Calculations on In2ZnSiO6 in No. 187 with MACE-MPA-0 (machine-learned potential) yield a unit-cell volume (10 atoms) of 122.1 Å³.
Calculations on Zr3HfO8 in No. 115 with SevenNet-0 (machine-learned potential) yield a unit cell volume of 139.5 Å³ and a number of formula units Z of 1.
Calculations on BiSrS2Cl in No. 12 with GGA-PBEsol yield a cell volume (Z = 4) of 564.3 Å³.
Calculations on InBi3N4 in No. 139 with GGA-PBEsol yield a volume of the unit cell of 249.2 Å³ and a number of formula units Z of 2.
With revPBE+D3, we obtain for Ti10SrBa9O30 in No. 75 a unit cell volume (50 atoms) of 642.0 Å³.
With GGA-PBEsol, we obtain for AlIn4NSb4 in No. 160 a cell volume V (hexagonal axes) of 883.0 Å³ and a number of atoms in the cell of 30.
Calculations on Y2Ca2NaAsS4 in No. 12 with r2SCAN+rVV10 yield a volume of the conventional unit cell (20 atoms) of 459.6 Å³.
With r²SCAN, we obtain for CsPbF3 in R3c a unit cell volume (hexagonal axes, Z = 6) of 662.7 Å³.
With GGA-PBEsol, we obtain for ZnFeMnMo in No. 216 a cell volume of 194.8 Å³, a number of atoms in the cell of 16 and a volume per atom of 12.17 Å³.
Calculations on Zn2Ni in No. 194 with r²SCAN yield a cell volume (Z = 2) of 74.46 Å³ and a volume per atom of 12.41 Å³.
Calculations on Li3Na5O4 in No. 215 with PBEsol+D3(BJ) yield a unit-cell volume of 139.3 Å³, a number of formula units Z of 1 and a volume per atom of 11.61 Å³.
With GGA-PBEsol, we obtain for Mo4CrV4 in No. 12 a conventional cell volume (Z = 2) of 248.0 Å³.
Calculations on PdV in No. 129 with MS-PBEl yield a conventional cell volume of 56.55 Å³ and a number of atoms in the cell of 4.
Calculations on EuK3Si2O7 in No. 194 with r²SCAN yield a volume of the unit cell (26 atoms) of 420.4 Å³.
Calculations on PaRb2At6 in No. 225 with r2SCAN+rVV10 yield a unit cell volume of 1763 Å³ and a number of atoms in the cell of 36.
With r²SCAN, we obtain for cesium iodate in No. 31 a volume of the unit cell of 206.1 Å³ and a number of formula units Z of 2.
With rev-vdW-DF2, we obtain for chromium disulfide in No. 227 a volume of the conventional unit cell (48 atoms) of 828.0 Å³.
With r²SCAN, we obtain for Pd4LaSr2Ge4 in No. 71 a unit cell volume (Z = 2) of 477.6 Å³.
With r²SCAN, we obtain for LaPN2 in C2/c a conventional cell volume (Z = 4) of 279.8 Å³.
Calculations on chalcopyrite CuGaTe2 in I-42d with r2SCAN+rVV10 yield a cell volume of 430.4 Å³ and a number of formula units Z of 4.
With GGA-PBEsol, we obtain for Zr2Hf2GeO10 in No. 166 a volume of the unit cell (hexagonal axes) of 469.9 Å³ and a number of atoms in the cell of 45.
Calculations on InAlO3 in P63/mmc with WC yield a cell volume (10 atoms) of 110.9 Å³ and a volume per atom of 11.09 Å³.
Calculations on tin carbide in No. 194 with MACE-MPA-0 (machine-learned potential) (remark: doubtful: it relaxed to a cell whose proportions differ from the given one's by over 8%) yield a volume of the unit cell of 60.26 Å³ and a number of atoms in the cell of 4.
Calculations on ZrTaSi2Te2 in Imma with r2SCAN+D3(BJ) yield a volume of the unit cell (Z = 4) of 517.5 Å³.
With r²SCAN, we obtain for BiGaO3 in Pmc21 a unit cell volume of 132.8 Å³, a number of atoms in the cell of 10 and a volume per atom of 13.28 Å³.
Calculations on TiV2RuN4 in P-3m1 with GGA-PBEsol yield a unit-cell volume (8 atoms) of 71.28 Å³ and a volume per atom of 8.909 Å³.
Calculations on Ru2YLuSi2 in No. 99 with r²SCAN yield a conventional cell volume (Z = 1) of 112.2 Å³ and a volume per atom of 18.70 Å³.
Calculations on Mo2Mg4O9 in No. 15 with r2SCAN+U yield a volume of the conventional unit cell of 638.4 Å³ and a number of atoms in the cell of 60.
With SevenNet-0 (machine-learned potential), we obtain for Li2BeSiTe4 in C2 a conventional cell volume of 444.1 Å³, a number of atoms in the cell of 16 and a volume per atom of 27.76 Å³.
With BEEF-vdW, we obtain for CdGe2As2 in No. 166 a unit cell volume (hexagonal axes) of 340.1 Å³ and a number of atoms in the cell of 15.
With r²SCAN, we obtain for Ba2As5P in No. 8 a cell volume V of 445.2 Å³, a number of atoms in the cell of 16 and a volume per atom of 27.82 Å³.
Calculations on Ga3PAs2 in No. 156 with PET-OMat-S (machine-learned potential) yield a volume of the unit cell of 136.8 Å³ and a number of atoms in the cell of 6.